DFT results

## MgCdSe2 (P-4m2), N on Se's site
the study of a defect (r²SCAN+rVV10, against HSE06's band edges, with one trapped carrier's self-interaction removed) results
ΔEf of the defect at midgap under optimal growth conditions for its formation: 2.46 eV

## β-In₂S₃, zinc on the indium site (Zn(In))
the study of a defect (r²SCAN, against HSE06's band edges, with one trapped carrier's self-interaction removed) results
ΔEf of the defect at midgap under optimal growth conditions for its formation: 1.31 eV

## ZnSn₂O₅ (Cmcm, no. 63), titanium on the tin site (Ti(Sn))
the study of a defect (r²SCAN, against HSE06's band edges) results
ΔEf of the defect at midgap under optimal growth conditions for its formation: -0.01 eV
defect formation energy E_f (most stable site, EF at mid-gap, growth conditions favoring the defect): -0.01 eV

## Y₃InO₅S (R3m, no. 160), nitrogen on the oxygen site (N(O))
the study of a defect (r²SCAN, against HSE06's band edges) results
ΔEf of the defect at midgap under optimal growth conditions for its formation: 3.12 eV

## BaNb2O6 (P-3), interstitial H
the study of a defect (r²SCAN, against HSE06's band edges, with one trapped carrier's self-interaction removed) results
ΔEf of the defect at midgap under optimal growth conditions for its formation: 0.22 eV

## K₂PbSnCl₆ (P2₁/c, no. 14), sulfur on the chlorine site (S(Cl))
the study of a defect (r²SCAN+rVV10, against HSE06's band edges, with one trapped carrier's self-interaction removed) results
ΔEf of the defect at midgap under optimal growth conditions for its formation: 0.02 eV

## CdSnSb2 (I-42d), interstitial P
the study of a defect (r²SCAN+rVV10, against HSE06's band edges) results
ΔEf of the defect at midgap under optimal growth conditions for its formation: 2.41 eV
formation energy of the interstitial with the Fermi level at midgap, referenced to the pure element: 2.18 eV

## Ag₂HgGeTe₂S₂ (C2, no. 5), phosphorus on the sulfur site (P(S))
the study of a defect (r²SCAN+rVV10, against HSE06's band edges) results
ΔEf of the defect at midgap under optimal growth conditions for its formation: 0.64 eV

## Ag₄CdGe₂S₇ (Cc, no. 9), interstitial sodium atom (Naᵢ)
the study of a defect (r²SCAN, against HSE06's band edges) results
ΔEf of the defect at midgap under optimal growth conditions for its formation: 0.50 eV
formation energy of the interstitial with the Fermi level at midgap, referenced to the pure element: -1.60 eV

## PdGe₆₄ (R3̄m, no. 166), interstitial chlorine atom (Clᵢ)
the study of a defect (r²SCAN, against HSE06's band edges) results
ΔEf of the defect at midgap under optimal growth conditions for its formation: 2.85 eV
formation energy of the interstitial with the Fermi level at midgap, referenced to the pure element: 1.48 eV